We ran PBEsol on Pb2HgSeTe2 (Imm2, No. 44) and found that its cell volume V is 355.0 Å³ and its number of atoms in the cell is 12.
We ran r2SCAN+U on Li16Mn7NbTe8O48 (P1, No. 1) and found that its cell volume V is 766.4 Å³ and its number of atoms in the cell is 80.
When marcasite-type RuAs2 is calculated with RPBE, the cell volume V is 104.8 Å³ and the number of formula units Z is 2.
When HfNb3Ru2 (P4/mmm) is calculated with HISS, the cell volume V is 102.5 Å³ and the number of atoms in the cell is 6.